First-principles data

Q: What does r2SCAN meta-GGA give for Ba2RuO2Se2 (space group C2/m) (at a temperature of 300 K)?
A: The median free path (heat carriers) is 24 nm, the median speed (heat carriers) is 2.0 km/s and the median lifetime (heat carriers) is 12 ps.

Q: What does r2SCAN meta-GGA give for CaZnGeO4 (space group Cmcm) (at 600 K)?
A: The median free path (heat carriers) is 15 nm, the median speed (heat carriers) is 3.3 km/s and the median lifetime (heat carriers) is 4.2 ps.

Task: estimate the r²SCAN+U result for nickel(II) chromite (space group Ima2) (at a temperature of 300 K).
Answer: median free path (heat carriers) 42 nm, median speed (heat carriers) 3.7 km/s and median lifetime (heat carriers) 10 ps

Task: estimate the r2SCAN meta-GGA result for LaZnPO (space group R-3m) (at 300 K).
Answer: median free path (heat carriers) 86 nm, median speed (heat carriers) 2.8 km/s and median lifetime (heat carriers) 27 ps